Calculations on MgGa2GeN4 in Cmc21 with r²SCAN+rVV10 yield a unit-cell volume of 367.4 Å³ and a number of atoms in the cell of 32.